Calculated properties

Formula  Symmetry  System  Method  Remark  Result  observed
FeCu₃S₈  P2/m, No. 10  -  PBE  -  ρ_calc 4.35 g cm⁻³; energy relative to competing phases 48 meV atom⁻¹; E_coh 3.52 eV per atom; D(EF) 0.42 per eV per atom  FeCu3S8 (fukuchilite, pyrite group, Pa-3): density = 4.8 g/cm³ (calculated from X-ray cell)
L11 CuPt  -  -  r²SCAN+rVV10  -  electronic DOS in a window of about ±0.2 eV centered on the Fermi energy 0.391 states/eV per atom; ⟨vF⟩ 7.983 10⁵ m/s  -
Pt2Ga3  P-3m1  -  r²SCAN, from the Fermi surface  -  mean free-carrier plasma frequency ωpl 5.29 eV  -
m-ZrO₂  -  applied [010]–[001] shear of +2.4%  PBE  -  strain energy 1.675 meV atom⁻¹; shear stress τ 1.853 GPa  -
Zn₂Nb  Fd-3m, No. 227  -  PET-MAD-S 1.6 (machine-learned potential)  -  lowest Γ-point phonon frequency excluding acoustic modes (imaginary reported as negative) 101.0 cm-1  -
Ga₄P₄Se₃S₁₃  P1, No. 1  -  r²SCAN+rVV10  -  volume 22.8 Å^3/atom  -
MoTi  Cmmm, No. 65  ε = -2.4% along [010], all other strain components zero  EAM (force field)  doubtful: it relaxed to a cell whose proportions differ from the given one's by over 8%  lowest Γ-point phonon frequency excluding acoustic modes (imaginary reported as negative) 126.7 cm-1  -
Mn₂TiGe₂  I4/mmm, No. 139  -  r²SCAN  -  FM stabilisation energy against the most favourable competing order 44 meV per magnetic atom  -
Li2AgAl  F-43m  -  LDA  -  electronic DOS in a window of about ±0.2 eV centered on the Fermi energy 0.314 states/eV per atom; ⟨vF⟩ 10.10 10⁵ m/s  -
ZrKSe₂  R-3m, No. 166  -  r²SCAN  -  volume 25.5 Å^3/atom  -
Li2MgPb3  P4/mmm  -  PBEsol  -  volume 23.0 Å^3/atom  -
Cr₅Te₈  P-3m1, No. 164  vanadium substituting for Cr (site 2 of 3), 20% V doping  LDA  -  electronic DOS in a window of about ±0.4 eV centered on the Fermi energy 0.530 states/eV per atom; near-EF spin polarization 57.20 %; total magnetization of the cell 12.79 μ_B; maximum spin magnetic moment on a single atom 2.878 μ_B  -